{"compound": "KMnNpTe3", "space_group": "P21/m", "method": "HSE06", "computed bandgap [eV]": 1.73}
{"compound": "LaMoN3", "space_group": "P4mm, no. 99", "method": "HSE06", "computed bandgap [eV]": 0.00}
{"compound": "Sn3Ge2Si3", "space_group": "P3m1, no. 156", "system": "pressure: 2 GPa", "method": "AM05+SOC", "computed bandgap [eV]": 0.00}
{"compound": "CdZnTe2", "space_group": "P3m1, no. 156", "method": "optB88-vdW", "computed bandgap [eV]": 0.73}
{"compound": "Cd2Sn2AsP3", "space_group": "C2, no. 5", "method": "DD-RSH-CAM with spin-orbit coupling", "computed bandgap [eV]": 0.91}
{"compound": "Zn5HgS6", "space_group": "P1", "method": "r2SCAN", "computed bandgap [eV]": 1.54}
{"compound": "CsBe2MoF8", "space_group": "R-3, no. 148", "method": "HSE06", "computed bandgap [eV]": 4.68}
{"compound": "pyrite-type CoPS", "experiment": "CoPS (pyrite-type derivative, tetragonal): band gap = 0.4 eV (298 K)", "method": "DD-r2SCANH", "computed bandgap [eV]": 1.76}
{"compound": "LaMnRhP2", "space_group": "I-4m2, no. 119", "method": "r2SCAN", "computed bandgap [eV]": 0.00}
{"compound": "Sb2TeSe2", "space_group": "R-3m, no. 166", "method": "HSE06+D3", "computed bandgap [eV]": 0.43}
{"compound": "Zn2(AsO4)(OH)", "space_group": "P-1, no. 2", "method": "HSE06", "computed bandgap [eV]": 4.52}
{"compound": "Cs3Na6SbAs2O12", "space_group": "I222, no. 23", "method": "r2SCAN", "computed bandgap [eV]": 3.49}
{"compound": "MgHg2ZnTe4", "space_group": "I-4, no. 82", "method": "r2SCAN", "computed bandgap [eV]": 0.95}
{"compound": "NaTlCoCl4", "space_group": "P2_1/m, no. 11", "method": "HSE06", "computed bandgap [eV]": 4.35}
{"compound": "CaMg2Te3", "space_group": "P6_3/mmc, no. 194", "method": "HSE06", "computed bandgap [eV]": 2.34}
{"compound": "CoSbTe", "space_group": "Pmn2_1, no. 31", "method": "HSE06", "computed bandgap [eV]": 0.00}
{"compound": "C14H8O2N2Br2", "space_group": "P-1, no. 2", "method": "HSE06", "computed bandgap [eV]": 1.47}
{"compound": "Sr8Co3N8", "space_group": "C2/m, no. 12", "method": "HSE06", "computed bandgap [eV]": 1.42}
{"compound": "Bi6IrO12", "space_group": "R-3, no. 148", "method": "HSE06", "computed bandgap [eV]": 1.48}
{"compound": "C10H10AuN2S8", "space_group": "P-1, no. 2", "method": "HSE06+D3(BJ)", "computed bandgap [eV]": 0.38}
{"compound": "Co2MnPaO6", "space_group": "P1, no. 1", "method": "HSE06", "computed bandgap [eV]": 2.67}
{"compound": "InGeGaTe3", "space_group": "Fmm2, no. 42", "method": "HSE06", "computed bandgap [eV]": 0.00}
{"compound": "Ge(SO4)(SeO3)", "space_group": "P-3", "method": "HSE06", "computed bandgap [eV]": 4.86}
{"compound": "K3NaIrO6", "space_group": "R-3c, no. 167", "method": "HSE06", "computed bandgap [eV]": 1.30}
{"compound": "Hf2Ti2IrCu", "space_group": "P4/mmm, no. 123", "system": "(001) biaxial strain, ε∥ = -3.6%, ε⊥ = 0", "method": "vdW-DF-C09", "computed bandgap [eV]": 0.00}
{"compound": "Ga2Al2NAs3", "space_group": "P-4m2, no. 115", "system": "(001) biaxial strain, ε∥ = +2.25%, ε⊥ = 0", "method": "N12-SX", "computed bandgap [eV]": 1.30}
{"compound": "barite-type BaBeF4", "method": "HSE06", "computed bandgap [eV]": 10.05}
{"compound": "Ba2InSnS5", "space_group": "Cmc2_1, no. 36", "method": "r2SCAN+rVV10", "computed bandgap [eV]": 0.00}
{"compound": "LT-HfMo2O8", "method": "HSE06", "computed bandgap [eV]": 4.78}
{"compound": "BaSr2WN4", "space_group": "Pbca", "method": "HSE06", "computed bandgap [eV]": 3.38}
{"compound": "Cs2CaTa2O7", "space_group": "I4/mmm, no. 139", "method": "HSE06", "computed bandgap [eV]": 3.56}
{"compound": "Hf2TiNi9", "space_group": "P4/mmm, no. 123", "method": "r2SCAN", "computed bandgap [eV]": 0.00}